We ran Hartree-Fock on chalcopyrite CuBSe2 (space group I-42d) and found that its calculated largest energy gap near the Fermi level is 8.648 eV and its calculated E_LUMO − E_HOMO is 8.648 eV. We ran r²SCAN on Mn2 Pd3 Sn1 (space group C2/m) and found that its shear modulus is 44.3 GPa, its E-modulus is 120 GPa, its Poisson's ratio σ is 0.36, its crystal density is 9.56 g cm⁻³, its inverse volume compressibility is 137 GPa and its universal anisotropy index A^U is 2.8. When In2 O3 (space group Pbcn) (biaxially strained by +3% in the (001) plane) is calculated with GGA-PBEsol (remark: doubtful), the one-third of the trace of the high-frequency dielectric tensor is 5.802 and the long-wavelength index of refraction (isotropic average) is 2.409. In experiments on unstrained In2 O3 (Ia-3), the electronic permittivity is 4.08 (single crystal) and the refractive index is 2.05 (298 K, at photon energy near the band gap). We ran r²SCAN on Al2 Tc1 (space group Fddd) and found that its atomic volume is 14 Å³/atom. When Ru2 Sn1 Zr1 (space group P4/mmm) is calculated with r²SCAN, the avg. Bader vol. (Ru) is 18.8 Å^3, the avg. Bader vol. (Zr) is 12.4 Å^3 and the avg. Bader vol. (Sn) is 16.6 Å^3. When Ag1 Cu1 F3 (space group P21/c) is calculated with r²SCAN+U, the atomic volume is 13 Å³/atom. When Cd1 O1 S1 Zn1 (space group P4/nmm) is calculated with HSE06, the calculated energy gap is 0.0 eV. We ran r²SCAN on Ba1 N10 Si7 (space group Pc) and found that its maximum thickness-shear electromechanical coupling coefficient k² is 0.5 %, its largest thin-film piezoelectric coefficient e31,f is 0.40 C m⁻² and its (e31,f²/ε)_max is 1.4 GPa. When Al4 C4 Mn1 (space group P63/mmc) (double counting: fixed, bands: r2scan, kelvin: 600) is calculated with r²SCAN+DMFT at 600 K with a fixed double counting, paramagnetic, the DMFT gap in the paramagnetic phase is 0.0 eV, the DMFT mass enhancement is 1.43, the electronic specific heat coefficient γ per formula unit from dynamical mean-field theory is 7.8 mJ/(mol K²), the largest screened local moment along one axis from paramagnetic DMFT is 0.49 μB and the largest equal-time local moment ⟨m_z²⟩^(1/2) from dynamical mean-field theory (DMFT) is 2.00 μB. We ran r²SCAN on Fe7 Ge6 Ti4 (space group Im-3m) and found that its ⟨q_Bader⟩(Ti) is 1.37 e, its ⟨q_Bader⟩(Fe) is -0.17 e and its ⟨q_Bader⟩(Ge) is -0.71 e. When Ca1 F6 K2 Na1 (space group Fm-3m) (under 6 GPa pressure) is calculated with optB88-vdW, the minimum optical phonon frequency ω_min at the Γ point (imaginary modes negative) is -111.5 1/cm. We ran r²SCAN on Al3 Zn1 Zr2 (space group R-3m) and found that its Zn quadrupolar coupling magnitude is 5.88 MHz, its position of the highest-frequency peak in the zinc NQR spectrum is 1.77 MHz, its principal component of the electric field gradient at the aluminum site is 1.05 ×10²¹ V/m², its Al-site field-gradient asymmetry parameter is 0.22, its Al quadrupolar coupling magnitude is 3.71 MHz and its position of the highest-frequency peak in the aluminum NQR spectrum is 1.10 MHz. We ran Boltzmann equation in r²SCAN on Bi1 Cs1 Sn1 (space group Imm2) (temperature: 300) and found that its orientationally averaged κ_lat at room temperature from r2SCAN is 0.25 W/m·K, its lowest directional κL at room temperature (r2SCAN, phonon BTE) is 0.25 W/m·K, its ratio of κL in the most conductive direction to that in the least conductive at room temperature (Boltzmann transport, r²SCAN) is 1.05, its r2SCAN BTE mode-averaged phonon linewidth normalized by frequency at room temperature is 5.29 % and its ratio of coherence conductivity κc to total lattice thermal conductivity κL at room temperature (BTE with the r2SCAN functional) is 11.55 %. We ran HSE03 on Ag2 Li1 (space group Fd-3m) and found that its calculated energy gap is 0.0 eV. When I6 In1 Sr1 Tl2 (space group R3) is calculated with r²SCAN+rVV10, the separation of the two highest valence bands in the VBM spin channel is 1.13 eV. We ran LDA on Cd1 Se1 (space group Fm-3m) and found that its ΔEf is -0.5 eV/atom. Experiment gives Cd1 Se1 (P63mc) a formation enthalpy of -145.62 kJ/mol. When CsNpBr6 (space group R-3m) is calculated with r²SCAN+U, the maximum integrated spin magnetization within an atomic sphere is 2.50 μB. We ran r²SCAN on La2Co2Rh3B4 (space group Fmmm) and found that its rhodium 4d occupation number per atom is 8.1, its centre of gravity of the occupied Rh 4d states with respect to the Fermi energy is -3.36 eV, its boron 2p occupation number per atom is 2.4 and its centre of gravity of the occupied B 2p states with respect to the Fermi energy is -3.80 eV. When a stack of two VSe2 monolayers is calculated with r²SCAN+rVV10 (remark: this method failed a lab check: work of separation), the work of adhesion (Wad) is 0.352 J/m2. When V6CrGe (space group Pm-3) is calculated with r²SCAN, the ΔEf is -0.2 eV/atom. When H8 Mg2 Mn1 Y1 (space group P-3m1) is calculated with r²SCAN, the yttrium 4d occupation number per atom is 1.9, the VBM-referenced center of mass of the occupied Y 4d partial DOS is -3.77 eV, the manganese 3d occupation number per atom is 6.5, the VBM-referenced center of mass of the occupied Mn 3d partial DOS is -1.03 eV, the hydrogen 1s occupation number per atom is 1.3 and the VBM-referenced center of mass of the occupied H 1s partial DOS is -4.45 eV. We ran PET-MAD-S 1.6 (machine-learned potential) on Au1 Cu1 Ga1 Ge1 La1 (space group Imm2) (3/3 superlattice) and found that its atomic volume is 19 Å³/atom. When B2 Ir2 Sc1 (space group I4/mmm) is calculated with r²SCAN, the perceptual lightness L* is 72, the a* value is 2, the yellowness (b*) is -3 and the CIELAB chroma C* is 3. We ran r²SCAN on Ag1 Mg3 Zn8 (space group R3m) and found that its unscreened plasma frequency is 5.91 eV, its RMS Fermi velocity is 9.72 ×10⁵ m/s, its ρ0λ product is 14.5 ×10⁻¹⁶ Ω m², its ωp,min is 5.86 eV, its highest plasma frequency ωp in any direction is 6.01 eV and its best-axis ρλ is 14.1 ×10⁻¹⁶ Ω m². When a sodium dopant on a tin site in O4 Sn1 Sr2 (space group P42/ncm) (site fraction 1/4) is calculated with PBEsol+SOC, the total spin magnetic moment of the cell is 3.004 μB, the largest atomic spin magnetic moment is 0.516 μB and the maximum absolute m_orb over all atomic sites is 0.007 μB. We ran r²SCAN+U on Hf1 Np1 O6 Sr1 (space group P-31c) and found that its principal component of the electric field gradient at the strontium site is -0.51 ×10²¹ V/m², its Sr-site field-gradient asymmetry parameter is 0.00, its Sr quadrupolar coupling magnitude is 3.73 MHz, its position of the highest-frequency peak in the strontium NQR spectrum is 0.621 MHz, its principal component of the electric field gradient at the hafnium site is 13.6 ×10²¹ V/m² and its Hf-site field-gradient asymmetry parameter is 0.00. When La1 Rb2 Te4 U1 (space group P2/m) is calculated with r²SCAN+rVV10 shifted to the HSE06 gap, the n(0) is 2.43, the optical dielectric constant is 5.91, the n(589 nm) is 2.33, the birefringence Δn at long wavelengths is 0.238, the optical birefringence at 589 nm is 0.039 and the direct absorption onset at α = 1 μm⁻¹ is 1.29 eV. We ran PET-OMAD-S+D3(BJ) (machine-learned potential) on Cd3 S1 Te4 Zn2 (space group R3m) and found that its atomic volume is 29 Å³/atom. We ran r²SCAN on Ag1 Au2 Mn1 (space group I-4m2) and found that its ⟨q_Bader⟩(Mn) is 1.01 e, its ⟨q_Bader⟩(Ag) is 0.04 e and its ⟨q_Bader⟩(Au) is -0.52 e. We ran r²SCAN on Pr2Co15Ga2 (space group R-3m) and found that its unscreened plasma frequency is 3.07 eV, its RMS Fermi velocity is 2.69 ×10⁵ m/s, its ρ0λ product is 18.7 ×10⁻¹⁶ Ω m², its ωp,min is 2.92 eV, its highest plasma frequency ωp in any direction is 3.34 eV and its best-axis ρλ is 17.9 ×10⁻¹⁶ Ω m². When Cs2Mg(H2P2O7)2·2H2O (space group P-1) is calculated with r²SCAN, the ΔE_hull is 0.0 meV/atom, the atomization energy per atom is 4.59 eV/atom and the crystal density is 2.89 g cm⁻³. We ran GGA-PBEsol on RhPt2Pd (space group P4/mmm) and found that its Debye characteristic temperature from elastic data is 311.1 K.